Simulation summary

r²SCAN gives AlCu2Pt3 (space group Cmmm) a shear modulus of 72.6 GPa, a Young's modulus of 196 GPa, a Poisson ratio of 0.35, a density of 15 g/cm³, a hydrostatic bulk modulus of 211 GPa and a universal anisotropy index of 1.3.